DFT results

formula, space group, theory, remark, result
CuLuO3, R-3c, LDA+U, -, volume of the conventional unit cell (hexagonal axes) 297.9 Å³; number of formula units Z 6
ZnAu4Sc, P-1, optPBE-vdW, -, volume of the conventional unit cell 109.0 Å³; number of atoms in the cell 6
Cd3SeTe2, P3m1, r²SCAN+D3(BJ), -, volume of the conventional unit cell (Z = 2) 389.5 Å³
PdBaSi3, I4mm, DFT (r2SCAN), -, volume of the conventional unit cell (10 atoms) 199.5 Å³; volume per atom 19.95 Å³
HfTiSi2O8, Imm2, hybrid DFT (HSE06), -, volume of the conventional unit cell 229.2 Å³; number of atoms in the cell 24; volume per atom 9.549 Å³
Ni4Hf8AsP3, Cm, DFT (r2SCAN), -, volume of the conventional unit cell 522.4 Å³; number of formula units Z 2
AuHf4C2S, P-6m2, HSE03, -, volume of the conventional unit cell 125.4 Å³; number of atoms in the cell 8
Ni2Sc4C5, Pmm2, DFT (r2SCAN), -, volume of the conventional unit cell 129.8 Å³; number of atoms in the cell 11; volume per atom 11.80 Å³
NbZrCN, P4/mmm, MACE-MPA-0 (machine-learned potential), -, volume of the conventional unit cell (Z = 1) 47.05 Å³; volume per atom 11.76 Å³
Ga3Co4Ge, R3, DFT (r2SCAN), -, volume of the conventional unit cell (hexagonal axes) 292.3 Å³; number of formula units Z 3
BiAg3Rb2CsSb, R3m, PET-MAD-S 1.6 (machine-learned potential), -, volume of the conventional unit cell (hexagonal axes) 854.5 Å³; number of atoms in the cell 24; volume per atom 35.60 Å³
Ga2NP, P-6m2, DFT-LDA, doubtful: it relaxed to a cell whose proportions differ from the given one's by over 8%, volume of the conventional unit cell 66.43 Å³; number of atoms in the cell 4; volume per atom 16.61 Å³
Ru2CoSc3, Cmmm, DFT (r2SCAN), -, volume of the conventional unit cell (Z = 2) 193.1 Å³
ordered Mg0.5Cd0.5Te0.5Se0.5, Cc, MACE-MPA-0 (machine-learned potential), -, volume of the conventional unit cell 509.9 Å³; number of atoms in the cell 16
AuLi2Mg3, P-3m1, PBE+D3, -, volume of the conventional unit cell (Z = 1) 106.6 Å³; volume per atom 17.76 Å³
CoRh2Pd2, I4/mmm, DFT (r2SCAN), -, volume of the conventional unit cell 139.1 Å³; number of atoms in the cell 10; volume per atom 13.91 Å³
KMg2BO3Cl2, R32, DFT (r2SCAN), -, "volume of the conventional unit cell (hexagonal axes, 27 atoms) 576.1 Å³"
Sn3Ca2O8, C2/m, r²SCAN-L, -, volume of the conventional unit cell 363.4 Å³; number of atoms in the cell 26
V3GeC, Cmcm, DFT (r2SCAN), -, volume of the conventional unit cell (Z = 4) 237.8 Å³; volume per atom 11.89 Å³
GaAl7P2As6, Pm, DFT (PBEsol), -, volume of the conventional unit cell 356.0 Å³; number of atoms in the cell 16
KBa2Au4, I-42d, DFT (r2SCAN), -, volume of the conventional unit cell 914.2 Å³; number of atoms in the cell 28
indium monoxide, I4/mmm, DFT (r2SCAN), -, volume of the conventional unit cell 145.4 Å³; number of atoms in the cell 8
Heusler GaVMn2, -, "PET-OMATPES (a learned potential that was trained on r²SCAN), at its own relaxed structure and not DFT's", -, volume of the conventional unit cell 221.6 Å³; number of atoms in the cell 16
Al2Ta3Si4, C2, DFT (PBEsol), -, volume of the conventional unit cell (Z = 2) 268.6 Å³
Gd4NCl5, C2/m, DFT (r2SCAN), -, volume of the conventional unit cell (20 atoms) 468.8 Å³
Ge3As4Te2, P-3m1, r²SCAN+rVV10, -, volume of the conventional unit cell 230.5 Å³; number of formula units Z 1; volume per atom 25.61 Å³
Ag2AcBS4, I222, hybrid DFT (HSE06), doubtful, volume of the conventional unit cell 322.1 Å³; number of formula units Z 2
dichromium nitride, P42/mnm, DFT (r2SCAN), -, volume of the conventional unit cell (6 atoms) 57.82 Å³; volume per atom 9.637 Å³
AuSi2As4, I-42m, DFT (r2SCAN), -, volume of the conventional unit cell 304.5 Å³; number of atoms in the cell 14
Au4Pt2Ba, I4/mmm, hybrid DFT (HSE06), -, volume of the conventional unit cell (Z = 2) 278.0 Å³; volume per atom 19.86 Å³
Al6N3PAs2, P31m, PET-OMAD-S (machine-learned potential), -, volume of the conventional unit cell (Z = 1) 187.3 Å³
CrNbHfN3, C2/m, DFT (PBEsol), not the ground state, volume of the conventional unit cell 246.2 Å³; number of atoms in the cell 24; volume per atom 10.26 Å³